According to r²SCAN, fluorite-type PtSn2 (Fm-3m) has a unit cell volume of 272.6 Å³ and a number of atoms in the cell of 12.

According to SevenNet-l3i5 (machine-learned potential), cubic SbNa3 (Fm-3m, no. 225) has a volume of the unit cell (16 atoms) of 431.3 Å³.

At the PBEsol level, SnSiGe2 (R3m, no. 160) shows a conventional cell volume (hexagonal axes) of 595.1 Å³ and a number of formula units Z of 6.

At the r²SCAN level, Al3VC3 (P63/mmc, no. 194) shows a unit cell volume of 150.9 Å³ and a number of atoms in the cell of 14.

At the PBE level, Mn2CuAuIn8 (P422) shows a unit cell volume of 256.5 Å³ and a number of atoms in the cell of 12.

According to HSE06, SnGe4Se2Te3 (R3m, no. 160) has a volume of the conventional unit cell (hexagonal axes, 30 atoms) of 802.1 Å³ and a volume per atom of 26.74 Å³.

At the r2SCAN+rVV10 level, BiMgBa2Sb (Cmc21, no. 36) shows a unit cell volume (20 atoms) of 776.6 Å³.

According to PBEsol, Pb5Se4Te (R-3m) has a unit-cell volume (hexagonal axes) of 880.2 Å³ and a number of atoms in the cell of 30.

At the r²SCAN level, IrLa2 (Pnma, no. 62) shows a volume of the conventional unit cell (Z = 4) of 405.4 Å³ and a volume per atom of 33.78 Å³.

According to SCAN+rVV10, RuTaNbC (P-6m2, no. 187) has a cell volume V (8 atoms) of 108.6 Å³.

According to r²SCAN, GaCu2Y2 (Cmmm, no. 65) has a volume of the conventional unit cell (10 atoms) of 198.6 Å³ and a volume per atom of 19.86 Å³.

According to r²SCAN, ordered Rb0.75Li0.25Pb (Cmcm, no. 63) has a unit cell volume (32 atoms) of 1269 Å³ and a volume per atom of 39.65 Å³.

According to PBEsol, Nb2Zr2TiHfN6 (Amm2, no. 38) has a unit cell volume (24 atoms) of 261.7 Å³.

According to r²SCAN, Pt2NiGe3 (C2/m, no. 12) has a unit cell volume (24 atoms) of 384.5 Å³.

At the r2SCAN+rVV10 level, GaHg2CuTe4 (I-4, no. 82) shows a unit cell volume (Z = 2) of 488.3 Å³.

At the PBEsol level, Hg3AuYbCs (P3m1, no. 156) shows a volume of the unit cell of 180.7 Å³ and a number of atoms in the cell of 6.